First-principles data

r2SCAN+U predicts that K3U2ZrO9 in P3m1 has a vibrational entropy (50 K) of 27 J/(mol K), a vibrational entropy (100 K) of 110 J/(mol K), a vibrational entropy (200 K) of 268 J/(mol K), a vibrational entropy (298 K) of 388 J/(mol K), a vibrational entropy (600 K) of 628 J/(mol K) and a vibrational entropy (1000 K) of 814 J/(mol K).
DFT (r2SCAN) predicts that V₄Zn₅ in I4/mmm, No. 139 has a vibrational entropy (50 K) of 20.7 J/(mol K), a vibrational entropy (100 K) of 81.9 J/(mol K), a vibrational entropy (200 K) of 197.1 J/(mol K), a vibrational entropy (298 K) of 278.1 J/(mol K), a vibrational entropy (600 K) of 429.3 J/(mol K) and a vibrational entropy (1000 K) of 542.7 J/(mol K).
DFT (r2SCAN) gives Er₂Cu(SO₄)₂(TeO₃)₂ in P-1, No. 2 a vibrational entropy (50 K) of 36 J/(mol K), a vibrational entropy (100 K) of 122 J/(mol K), a vibrational entropy (200 K) of 286 J/(mol K), a vibrational entropy (298 K) of 418 J/(mol K), a vibrational entropy (600 K) of 714 J/(mol K) and a vibrational entropy (1000 K) of 962 J/(mol K).
DFT (r2SCAN) gives cesium iodate (CsIO₃) in R3m, No. 160 a vibrational entropy (50 K) of 29.5 J/(mol K), a vibrational entropy (100 K) of 69.0 J/(mol K), a vibrational entropy (200 K) of 125.0 J/(mol K), a vibrational entropy (298 K) of 163.5 J/(mol K), a vibrational entropy (600 K) of 241.0 J/(mol K) and a vibrational entropy (1000 K) of 302.5 J/(mol K). In the lab, CsIO3 (cubic, Pm-3m) shows a standard entropy of 167 J/(mol K).
DFT (r2SCAN) predicts that yttrium sulfate (Y₂(SO₄)₃) in R-3c, No. 167 has a vibrational entropy (50 K) of 48 J/(mol K), a vibrational entropy (100 K) of 124 J/(mol K), a vibrational entropy (200 K) of 248 J/(mol K), a vibrational entropy (298 K) of 347 J/(mol K), a vibrational entropy (600 K) of 571 J/(mol K) and a vibrational entropy (1000 K) of 765 J/(mol K).
r2SCAN+U predicts that Zn₂VO₄ in Imma, No. 74 has a vibrational entropy (50 K) of 7.7 J/(mol K), a vibrational entropy (100 K) of 31.5 J/(mol K), a vibrational entropy (200 K) of 87.5 J/(mol K), a vibrational entropy (298 K) of 136.5 J/(mol K), a vibrational entropy (600 K) of 242.2 J/(mol K) and a vibrational entropy (1000 K) of 327.6 J/(mol K).
DFT (r2SCAN) gives LiMgPO4 in Pnma a vibrational entropy (50 K) of 2.1 J/(mol K), a vibrational entropy (100 K) of 16.1 J/(mol K), a vibrational entropy (200 K) of 58.8 J/(mol K), a vibrational entropy (298 K) of 98.7 J/(mol K), a vibrational entropy (600 K) of 193.9 J/(mol K) and a vibrational entropy (1000 K) of 275.1 J/(mol K).
DFT (r2SCAN) gives SrAlIO₆ in P-31c, No. 163 a vibrational entropy (50 K) of 9.9 J/(mol K), a vibrational entropy (100 K) of 36.9 J/(mol K), a vibrational entropy (200 K) of 97.2 J/(mol K), a vibrational entropy (298 K) of 152.1 J/(mol K), a vibrational entropy (600 K) of 280.8 J/(mol K) and a vibrational entropy (1000 K) of 388.8 J/(mol K).
DFT (r2SCAN) gives Cd₃Al₂Si₃O₁₂ garnet a vibrational entropy (50 K) of 16 J/(mol K), a vibrational entropy (100 K) of 66 J/(mol K), a vibrational entropy (200 K) of 192 J/(mol K), a vibrational entropy (298 K) of 310 J/(mol K), a vibrational entropy (600 K) of 588 J/(mol K) and a vibrational entropy (1000 K) of 824 J/(mol K).
DFT (r2SCAN) gives La2Ag2O2SeS in P4mm a vibrational entropy (50 K) of 43.2 J/(mol K), a vibrational entropy (100 K) of 110.4 J/(mol K), a vibrational entropy (200 K) of 212.0 J/(mol K), a vibrational entropy (298 K) of 282.4 J/(mol K), a vibrational entropy (600 K) of 415.2 J/(mol K) and a vibrational entropy (1000 K) of 516.0 J/(mol K).
DFT (r2SCAN) predicts that barium molybdate (BaMoO₄) in I4₁/amd, No. 141 has a vibrational entropy (50 K) of 21.0 J/(mol K), a vibrational entropy (100 K) of 57.0 J/(mol K), a vibrational entropy (200 K) of 115.8 J/(mol K), a vibrational entropy (298 K) of 159.0 J/(mol K), a vibrational entropy (600 K) of 248.4 J/(mol K) and a vibrational entropy (1000 K) of 320.4 J/(mol K). In the lab, BaMoO4 (I41/a) shows a standard entropy of 144.3 J/(mol K) (298 K).
r2SCAN+rVV10 predicts that C₁₄H₂₆CoO₆ in P-1, No. 2 has a vibrational entropy (50 K) of 47 J/(mol K), a vibrational entropy (100 K) of 146 J/(mol K), a vibrational entropy (200 K) of 334 J/(mol K), a vibrational entropy (298 K) of 484 J/(mol K), a vibrational entropy (600 K) of 874 J/(mol K) and a vibrational entropy (1000 K) of 1274 J/(mol K).
DFT (r2SCAN) gives K3B6O10Br in R3m a vibrational entropy (50 K) of 32 J/(mol K), a vibrational entropy (100 K) of 102 J/(mol K), a vibrational entropy (200 K) of 224 J/(mol K), a vibrational entropy (298 K) of 326 J/(mol K), a vibrational entropy (600 K) of 570 J/(mol K) and a vibrational entropy (1000 K) of 794 J/(mol K).
r2SCAN+U gives NaFe2(HPO4)(PO4) in P-1 a vibrational entropy (50 K) of 27 J/(mol K), a vibrational entropy (100 K) of 80 J/(mol K), a vibrational entropy (200 K) of 181 J/(mol K), a vibrational entropy (298 K) of 262 J/(mol K), a vibrational entropy (600 K) of 447 J/(mol K) and a vibrational entropy (1000 K) of 605 J/(mol K).
DFT (r2SCAN) gives La₂ZrO₅ in Pnma, No. 62 a vibrational entropy (50 K) of 17.6 J/(mol K), a vibrational entropy (100 K) of 54.4 J/(mol K), a vibrational entropy (200 K) of 129.6 J/(mol K), a vibrational entropy (298 K) of 190.4 J/(mol K), a vibrational entropy (600 K) of 316.0 J/(mol K) and a vibrational entropy (1000 K) of 414.4 J/(mol K).
r2SCAN+rVV10 predicts that tetragonal bismuth oxychloride (BiOCl) has a vibrational entropy (50 K) of 11.4 J/(mol K), a vibrational entropy (100 K) of 33.3 J/(mol K), a vibrational entropy (200 K) of 68.4 J/(mol K), a vibrational entropy (298 K) of 93.9 J/(mol K), a vibrational entropy (600 K) of 142.8 J/(mol K) and a vibrational entropy (1000 K) of 180.3 J/(mol K). Experiment gives BiOCl (P4/nmm) a standard entropy of 103.05 J/(mol K) (298 K).
r2SCAN+U gives MnAuO₃ in P2₁/m, No. 11 a vibrational entropy (50 K) of 7.5 J/(mol K), a vibrational entropy (100 K) of 26.0 J/(mol K), a vibrational entropy (200 K) of 64.5 J/(mol K), a vibrational entropy (298 K) of 98.0 J/(mol K), a vibrational entropy (600 K) of 171.5 J/(mol K) and a vibrational entropy (1000 K) of 232.0 J/(mol K).
r2SCAN+rVV10 predicts that lead metavanadate (PbV₂O₆) in C2/m, No. 12 has a vibrational entropy (50 K) of 22.5 J/(mol K), a vibrational entropy (100 K) of 63.0 J/(mol K), a vibrational entropy (200 K) of 137.7 J/(mol K), a vibrational entropy (298 K) of 198.9 J/(mol K), a vibrational entropy (600 K) of 330.3 J/(mol K) and a vibrational entropy (1000 K) of 438.3 J/(mol K).
DFT (r2SCAN) gives BiRuTe in P21/c a vibrational entropy (50 K) of 12.0 J/(mol K), a vibrational entropy (100 K) of 39.0 J/(mol K), a vibrational entropy (200 K) of 81.0 J/(mol K), a vibrational entropy (298 K) of 108.9 J/(mol K), a vibrational entropy (600 K) of 159.9 J/(mol K) and a vibrational entropy (1000 K) of 197.7 J/(mol K).
r2SCAN+rVV10 gives PdSe₂Br₆ in P-1, No. 2 a vibrational entropy (50 K) of 92.7 J/(mol K), a vibrational entropy (100 K) of 192.6 J/(mol K), a vibrational entropy (200 K) of 324.9 J/(mol K), a vibrational entropy (298 K) of 409.5 J/(mol K), a vibrational entropy (600 K) of 563.4 J/(mol K) and a vibrational entropy (1000 K) of 676.8 J/(mol K).
r2SCAN+U predicts that MgCoSnO₄ in Imma, No. 74 has a vibrational entropy (50 K) of 5.6 J/(mol K), a vibrational entropy (100 K) of 24.5 J/(mol K), a vibrational entropy (200 K) of 74.9 J/(mol K), a vibrational entropy (298 K) of 122.5 J/(mol K), a vibrational entropy (600 K) of 227.5 J/(mol K) and a vibrational entropy (1000 K) of 312.2 J/(mol K).
DFT (r2SCAN) gives ordered Sc₁.₅In₀.₅N in P6₃/mmc, No. 194 a vibrational entropy (50 K) of 4.2 J/(mol K), a vibrational entropy (100 K) of 15.6 J/(mol K), a vibrational entropy (200 K) of 42.0 J/(mol K), a vibrational entropy (298 K) of 64.5 J/(mol K), a vibrational entropy (600 K) of 111.3 J/(mol K) and a vibrational entropy (1000 K) of 148.5 J/(mol K).
DFT (r2SCAN) gives hafnium tin carbide MAX phase (Hf2SnC) a vibrational entropy (50 K) of 12.0 J/(mol K), a vibrational entropy (100 K) of 41.6 J/(mol K), a vibrational entropy (200 K) of 87.6 J/(mol K), a vibrational entropy (298 K) of 120.0 J/(mol K), a vibrational entropy (600 K) of 184.0 J/(mol K) and a vibrational entropy (1000 K) of 233.6 J/(mol K).
r2SCAN+U predicts that Mn₃SnO₈ in P6₃mc, No. 186 has a vibrational entropy (50 K) of 6 J/(mol K), a vibrational entropy (100 K) of 29 J/(mol K), a vibrational entropy (200 K) of 97 J/(mol K), a vibrational entropy (298 K) of 169 J/(mol K), a vibrational entropy (600 K) of 340 J/(mol K) and a vibrational entropy (1000 K) of 484 J/(mol K).
DFT (r2SCAN) gives Tb₃ONSe₂ in C2/m, No. 12 a vibrational entropy (50 K) of 23.8 J/(mol K), a vibrational entropy (100 K) of 74.9 J/(mol K), a vibrational entropy (200 K) of 156.8 J/(mol K), a vibrational entropy (298 K) of 215.6 J/(mol K), a vibrational entropy (600 K) of 329.0 J/(mol K) and a vibrational entropy (1000 K) of 416.5 J/(mol K).
r2SCAN+rVV10 gives CdS₂O₃·2H₂O in P2₁/c, No. 14 a vibrational entropy (50 K) of 24 J/(mol K), a vibrational entropy (100 K) of 67 J/(mol K), a vibrational entropy (200 K) of 148 J/(mol K), a vibrational entropy (298 K) of 211 J/(mol K), a vibrational entropy (600 K) of 354 J/(mol K) and a vibrational entropy (1000 K) of 478 J/(mol K).
r2SCAN+U gives FeGa₂(PO₄)₃ in C2, No. 5 a vibrational entropy (50 K) of 34 J/(mol K), a vibrational entropy (100 K) of 95 J/(mol K), a vibrational entropy (200 K) of 216 J/(mol K), a vibrational entropy (298 K) of 317 J/(mol K), a vibrational entropy (600 K) of 556 J/(mol K) and a vibrational entropy (1000 K) of 763 J/(mol K).
r2SCAN+rVV10 gives antimony telluroiodide (SbTeI) in C2/m, No. 12 a vibrational entropy (50 K) of 34.5 J/(mol K), a vibrational entropy (100 K) of 73.2 J/(mol K), a vibrational entropy (200 K) of 120.6 J/(mol K), a vibrational entropy (298 K) of 149.7 J/(mol K), a vibrational entropy (600 K) of 201.6 J/(mol K) and a vibrational entropy (1000 K) of 239.7 J/(mol K).
r2SCAN+U predicts that CsFe₃(SeO₃)₂F₆ in P-3m1, No. 164 has a vibrational entropy (50 K) of 47 J/(mol K), a vibrational entropy (100 K) of 137 J/(mol K), a vibrational entropy (200 K) of 304 J/(mol K), a vibrational entropy (298 K) of 437 J/(mol K), a vibrational entropy (600 K) of 713 J/(mol K) and a vibrational entropy (1000 K) of 932 J/(mol K).
r2SCAN+rVV10 predicts that Zr(HPO3)2 in P-3 has a vibrational entropy (50 K) of 18 J/(mol K), a vibrational entropy (100 K) of 52 J/(mol K), a vibrational entropy (200 K) of 119 J/(mol K), a vibrational entropy (298 K) of 176 J/(mol K), a vibrational entropy (600 K) of 308 J/(mol K) and a vibrational entropy (1000 K) of 427 J/(mol K).
DFT (r2SCAN) gives triclinic samarium borate (SmBO3) a vibrational entropy (50 K) of 6.0 J/(mol K), a vibrational entropy (100 K) of 22.5 J/(mol K), a vibrational entropy (200 K) of 57.5 J/(mol K), a vibrational entropy (298 K) of 87.0 J/(mol K), a vibrational entropy (600 K) of 153.5 J/(mol K) and a vibrational entropy (1000 K) of 211.0 J/(mol K).
DFT (r2SCAN) predicts that MgGeTeO6 in P-31c has a vibrational entropy (50 K) of 5.4 J/(mol K), a vibrational entropy (100 K) of 24.3 J/(mol K), a vibrational entropy (200 K) of 80.1 J/(mol K), a vibrational entropy (298 K) of 134.1 J/(mol K), a vibrational entropy (600 K) of 261.9 J/(mol K) and a vibrational entropy (1000 K) of 369.9 J/(mol K).